Calculated properties

| formula | space group | theory | result |
|---|---|---|---|
| CrV | Pm-3m | PET-OMat-S (machine-learned potential) | cell volume V 24.76 Å³; number of atoms in the cell 2 |
| In4P2AsSb | R3m | r2SCAN+SOC | cell volume V (hexagonal axes) 687.9 Å³; number of atoms in the cell 24 |
| Cd2CsPBr2 | P-4m2 | r2SCAN | cell volume V 196.9 Å³; number of atoms in the cell 6; volume per atom 32.81 Å³ |
| Ru7Sc4Ge6 | Im-3m | LDA | cell volume V 510.7 Å³; number of atoms in the cell 34 |
| Pa6CoBr15 | Im-3m | r2SCAN+U+rVV10 | cell volume V 1448 Å³; number of atoms in the cell 44 |
| γ-titanium monohydride | P4_2/mmc | r2SCAN | cell volume V 39.70 Å³; number of formula units Z 2 |
| Mg2GeS3 | P21/c | HSE06+D3 | cell volume V (Z = 4) 422.6 Å³; volume per atom 17.61 Å³ |
| Hg2PdRb2Cl8 | C2/m | mBEEF | cell volume V (Z = 2) 795.9 Å³ |
| zinc-blende mercury selenide | F-43m | optB88-vdW | cell volume V (Z = 4) 243.8 Å³ |
| fcc rhodium | - | MEAM (force field) | cell volume V (4 atoms) 54.87 Å³ |
| Mg3La3TlGa2 | P-6 | PBE | cell volume V 242.0 Å³; number of atoms in the cell 9 |
| lithium metaarsenate | Fddd | r2SCANh | cell volume V 753.6 Å³; number of formula units Z 16 |
| Ru4SrBaP4 | Cmmm | r2SCAN | cell volume V (20 atoms) 385.2 Å³; volume per atom 19.26 Å³ |
| CuLa3GeSe7 | P6_3 | HSE06 | cell volume V 619.2 Å³; number of atoms in the cell 24 |
| α-tungsten | - | PBE | cell volume V 32.27 Å³; number of atoms in the cell 2 |
| HgCa3F8 | Pm-3m | PBEsol | cell volume V (12 atoms) 163.1 Å³; volume per atom 13.59 Å³ |
| Al3SbTe3 | Cm | r2SCAN+rVV10 | cell volume V 430.4 Å³; number of atoms in the cell 14 |
| zirconium monogermanide | P6_3/mmc | PBEsol | cell volume V (4 atoms) 83.19 Å³ |
| ZnHg4SeTe4 | R3m | revPBE+D3(BJ) | cell volume V (hexagonal axes) 978.5 Å³; number of atoms in the cell 30; volume per atom 32.62 Å³ |
| Sn2ScLiO6 | R3 | r2SCAN | cell volume V (hexagonal axes, Z = 3) 345.6 Å³; volume per atom 11.52 Å³ |
| Li4B9S9 | P-1 | r2SCAN | cell volume V 773.1 Å³; number of atoms in the cell 44; volume per atom 17.57 Å³ |
| erbium chloride | C2/m | PBEsol | cell volume V 509.3 Å³; number of formula units Z 4; volume per atom 31.83 Å³ |
| AlGa3NAs3 | R3m | PET-MAD-S 1.6 (machine-learned potential) | cell volume V (hexagonal axes) 475.9 Å³; number of atoms in the cell 24; volume per atom 19.83 Å³ |
| PbFCl-type praseodymium oxychloride | - | r2SCAN+rVV10 | cell volume V (Z = 2) 113.0 Å³ |